First-principles data

Mg2CdHgTe2Se2 in P1 | HSE06 hybrid DFT (remark: doubtful: it includes the strain energy of another functional's geometry) | energy of mixing ΔE_mix (reference states: Mg2CdHgTe4 and Mg2CdHgSe4, both in space group I-4): 7.597 meV per atom